{"formula": "CaScZn4", "sg": "Pmmm, #47", "xc": "DFT (r2SCAN)", "real part of the dielectric function at 633 nm": -8.8, "ε2 at 633 nm": 13}
{"formula": "AuCs2F6Rb", "sg": "Fm-3m, #225", "xc": "hybrid DFT (HSE06)", "computed smallest direct gap [eV]": 3.11, "computed fundamental gap including spin–orbit effects [eV]": 3.02}